Computed values

According to PET-MAD-S 1.6+D3(BJ) (machine-learned potential), LaLuO3 (lanthanum lutetium oxide) (#62) has a unit-cell volume (Z = 4) of 285.9 Å³ and a volume per atom of 14.29 Å³.

According to optB86b-vdW, Na4Ca4AsP3 (P-43m) has a unit-cell volume of 310.6 Å³ and a number of formula units Z of 1.